DFT results

[r2SCAN+rVV10] NaGa₂PaBr₈ in P2/m, no. 10: enthalpy of formation = -1.22 eV atom⁻¹
[r2SCAN with spin–orbit coupling] AgScMo₂O₈ in P-3m1, no. 164: r2SCAN band gap with spin-orbit coupling = 3.12 eV
[DFT (r2SCAN)] MnPdAuIn in F-43m, no. 216: total magnetic moment per atom = 1.10 μB/atom
[PET-OMAD-S (machine-learned potential)] BeMg3S2Se2 in R3m, -2.25% biaxial strain in the (10-10) plane: mean atomic volume = 21.6 Å3/atom
[PET-MAD-S 1.6+D3(BJ) (machine-learned potential)] GaNbF₈ in Cmmm, no. 65: G_Hill = 33.71 GPa, isotropic Young's modulus in the Voigt–Reuss–Hill (VRH) scheme = 79.50 GPa, Poisson's ratio (Voigt–Reuss–Hill average) = 0.179, aggregate compressional wave velocity VP = 4.513 km/s, speed of sound (shear waves, polycrystal) = 2.822 km/s, elastic Debye temperature θD = 400.5 K
[mTASK] Ag₂SO₃ (silver sulfite) in P2₁/c, no. 14: calculated minimum vertical band gap = 3.395 eV; vs measured: optical gap 3.31 eV (powder, UV-vis diffuse reflectance)
[r2SCAN+rVV10] kagome metal CsTi₃Bi₅: total magnetic moment per atom = 0.00 μB/atom
[r2SCAN+rVV10] YAgCl₄ in P2/m, no. 10: 4d-projected electron count per Ag site in the occupied bands = 9.9, occupied Ag 4d band centre relative to the VBM = -1.79 eV, 4d-projected electron count per Y site in the occupied bands = 1.6, 3p-projected electron count per Cl site in the occupied bands = 5.5, occupied Cl 3p band centre relative to the VBM = -3.05 eV
[DFT (r2SCAN)] chalcopyrite AgTlTe₂, on the lattice of AgInTe2: incompressibility = 45 GPa
[r2SCAN+rVV10] BaPd₂Sb₂ in I4/mmm, no. 139: ρ = 8.02 g/cm³
[DFT (PBEsol)] Y₃LuCo₄C₄ in I-42m, no. 121: excess enthalpy over a mechanical mixture of P42/mmc YCoC and P42/mmc LuCoC = 1.267 meV/atom, Poisson's ratio (Voigt–Reuss–Hill average) = 0.315, aggregate compressional wave velocity VP = 5.842 km/s, speed of sound (shear waves, polycrystal) = 3.035 km/s, elastic Debye temperature θD = 415.7 K
[DFT (r2SCAN)] Nd3MnAlS7 in P63 (remark: 4f levels left out): convex hull distance ΔE_hull = 0.0 meV/atom, ρ = 4.60 g/cm³, net moment of the non-4f electrons = 0.00 μB per formula unit